We ran r2SCAN on KCuHfS3 (Cmcm) (gap: HSE06, wavelength: 589, thickness: 500) and found that its calculated Kane energy of the transition across the least direct gap is 0.13 eV.

We ran r2SCAN on Sn2SrSb2 (R-3m, No. 166) (temperature: 300, doping: 20) and found that its complexity factor with 10²⁰ electrons per cm³ at 300 K is 10.0, its ratio of the best axis's peak power factor with electrons at 300 K to the worst axis's at that doping is 3.1, its complexity factor with 10²⁰ holes per cm³ at 300 K is 1.6 and its two-signed Seebeck coefficient at 300 K is 0 μV/K.